Hf6NS (R-3) was studied in r2SCAN, where its principal EFG component Vzz at the Hf site equals -16.7 ×10²¹ V/m², its electric field gradient asymmetry η at the hafnium nucleus equals 0.44, its Hf quadrupolar coupling magnitude equals 1365 MHz, its frequency of the uppermost Hf NQR line equals 286 MHz, its principal EFG component Vzz at the N site equals -0.22 ×10²¹ V/m² and its electric field gradient asymmetry η at the nitrogen nucleus equals 0.00.

CaGaLiP2 (C2/m) was studied in HSE06, where its computed E_gap equals 1.60 eV.

Pd12Si7Sr2 (P-6) was studied in r2SCAN, where its plasma frequency equals 2.67 eV, its root mean square (RMS) electron velocity on the Fermi surface equals 3.07 ×10⁵ m/s, its ρ0λ product equals 23.6 ×10⁻¹⁶ Ω m², its plasma frequency along the direction where it is lowest equals 2.37 eV, its maximum plasma frequency equals 3.19 eV and its ρλ along the most favorable axis equals 17.3 ×10⁻¹⁶ Ω m².

InPdTe3Ti (P21/m) was studied in r²SCAN+rVV10, where its lightness in the CIE L*a*b* color space equals 75, its a* equals -2, its CIE 1976 b* coordinate equals 2 and its chroma in the CIE L*a*b* colour space equals 3.

Ga9Mg3Rh2 (Immm) was studied in r2SCAN, where its PDOS(EF) of rhodium 4d orbitals per eV per atom of Rh equals 0.47, its PDOS(EF) of gallium 4s orbitals per eV per atom of Ga equals 0.040 and its PDOS(EF) of gallium 4p orbitals per eV per atom of Ga equals 0.24.

CoIrPd (Pmmn) was studied in r2SCAN, where its Pd quadrupolar coupling magnitude equals 15.3 MHz.

ZrGe2O6 (P-31m) was studied in LDA, where its C33 equals 323.8 GPa, its C44 equals 155.3 GPa, its ν (Hill average) equals 0.281, its polycrystalline P-wave velocity equals 8.286 km s⁻¹, its transverse elastic wave velocity in the polycrystal equals 4.572 km s⁻¹ and its θD from the mean sound velocity equals 699.1 K.

Within r²SCAN+U, K2Mn(SeO4)2·2H2O (P-1) is found to have a bulk elastic modulus of 32 GPa.

Free holes in MgO10P2Ti2 (P21/c) was studied in r²SCAN + spin-orbit coupling, where its maximum power factor divided by relaxation time at 300 K equals 17 ×10¹⁰ W/(m K² s), its maximum power factor divided by relaxation time at 600 K equals 24 ×10¹⁰ W/(m K² s) and its maximum power factor divided by relaxation time at 900 K equals 24 ×10¹⁰ W/(m K² s).

Within r²SCAN+rVV10, C2H14N2O6P2 (P21/c) is found to have a carbon 2p occupation number per atom of 2.9, a band center ε_2p − E_VBM of occupied C states of -4.45 eV, a hydrogen 1s occupation number per atom of 0.6, a band center ε_1s − E_VBM of occupied H states of -5.25 eV, a phosphorus 3p occupation number per atom of 1.5 and a band center ε_3p − E_VBM of occupied P states of -4.95 eV.

Al3CdLa6Zn2 (Cmmm) was studied in r²SCAN+D4+SOC, where its mean atomic volume equals 27.5 A^3/atom.

Mg2Ge2As3P (C2) was studied in HSE06 + spin-orbit coupling, where its S (undoped, 900 K) equals -242 μV K⁻¹.

Ba2Sb2Sr (P21/c) was studied in r²SCAN+rVV10, where its computed direct band gap with SOC equals 1.52 eV.

Within MS2, Co3Ge2Nb (P4/mmm) is found to have a mean density of states in a window of roughly ±0.2 eV centred on EF of 0.624 states/eV per atom, a spin polarisation near the Fermi level of 11.71 % and a highest spin magnetic moment among all atomic sites of 0.793 Bohr magnetons.

Within r²SCAN+U, Gd2Cr2O7 (I41/a) is found to have a G of 93 GPa and a Young's modulus (Y) of 243 GPa.

Within r2SCAN, Co2Ni4Pd3 (C2/m) is found to have a magnetic moment per atom of 0.88 μ_B/atom.

CaSbSr (I4/mmm) was studied in r²SCAN+rVV10 shifted to the HSE06 gap, where its computed absorption onset relative to the band gap equals 0.16 eV, its direct absorption edge (α = 10 μm⁻¹) equals 1.61 eV, its 589 nm absorption coefficient due to k-conserving transitions equals 11 per μm and its ideal solar conversion efficiency of a 0.5 micron thick PV cell without phonon-assisted absorption equals 16.9 %.

Interstitial fluorine (F_i) in baddeleyite (O2Zr) was studied in HSE06 (remark: the host may rearrange around F_i(0); F_i can rearrange into a lower defect), where its net magnetic moment of the defect with charge 0 equals 1 Bohr magnetons.

Mg4NiO5 (C2/m) was studied in r²SCAN+U, where its magnetic moment per atom equals 0.20 μ_B/atom.

Within r²SCAN+rVV10, a cubic ruthenium diselenide (100)/tetragonal neodymium oxychloride (001) stack is found to have a separation work of 0.94 J m-2, a shortest interatomic distance across the interface of 2.60 angstrom and an interface dipole Δ of 0.20 eV.

orthorhombic molybdenum trioxide (100)/tetragonal AlInP2(100) [zincblende (110)] was studied in r²SCAN+rVV10 with HSE06 band edges, where its VBM of the film relative to the substrate equals -2.63 eV and its CBM of the film relative to the substrate equals -1.61 eV.

Within rev-vdW-DF2, Hf2SnSe6 (C2/m) (+3.6% shear strain between [010] and [100]) is found to have a computed Eg (direct) of 0.566 eV.

GaSe (P63/mmc) (temperature: 300) was studied in Boltzmann equation in PET-MAD, on a structure that the potential relaxed and DFT didn't, where its mean lattice thermal conductivity κL at 300 K (BTE, machine learning potential) equals 21.61 W/m·K, its maximum directional lattice thermal conductivity κ_lat at T = 300 K (BTE with MLIP force constants) equals 31.55 W/m·K, its κL along the lowest-κ direction at 300 K (MLIP, BTE) equals 1.75 W/m·K, its lattice thermal conductivity anisotropy ratio κ_max/κ_min at 300 K (BTE, machine-learned potential) equals 18.06, its average isotopically pure lattice thermal conductivity at 300 K (BTE, machine-learning potential) equals 22.82 W/m·K and its average fractional linewidth Γ/ω at T = 300 K from the phonon BTE with an ML potential equals 0.70 %. Measurements on GaSe (phase not stated) find a thermal conductivity of 9 W/(m K) (in the basal plane).

Within r²SCAN+rVV10, BaBi2CaZn (Cmc21) (temp. 300 K) is found to have a grain-interior phonon thermal conductivity parallel to a at 100 nm grain size of 1.5 W/m·K, a single-grain lattice thermal conductivity κl (b axis, 100 nm grain) of 1.1 W/m·K and a grain-interior phonon thermal conductivity parallel to c at 100 nm grain size of 0.90 W/m·K.

CuTa2W2 (I4/mmm) was studied in EAM (force field), where its lowest zone-center optical phonon frequency (negative if imaginary) equals 93.35 cm-1.

C12H10ClF3O3 (P-1) was studied in HSE06, where its computed smallest valence-to-conduction band separation at the same k-point equals 3.85 eV and its computed SOC-corrected band gap equals 3.85 eV.

BiBr6CaCs (P-31c) was studied in LAK, where its computed E_gap equals 4.27 eV.

Within r2SCAN, La2Pt5Zn5 (Pmmm) is found to have a computed E_gap of 0.00 eV.

Fe on Nb's site in Nb2MoO8 (P1) (site 1a at 0.37 0.13 0.26) was studied in r²SCAN with HSE06 band edges, where its number of unpaired electrons in the 0 charge state equals 3, its number of unpaired electrons in the -1 charge state equals 4 and its number of unpaired electrons in the -2 charge state equals 5.

Within HSE12, AgNbTa (P4/nmm) is found to have a computed E_gap of 0.00 eV.

CaPb4S2Se3 (Cm) was studied in PET-OMat-S (machine-learned potential), where its E_form equals -0.85 eV per atom.

Within r2SCAN, Cu2MgZn (P4/mmm) is found to have an E_form of -0.09 eV per atom.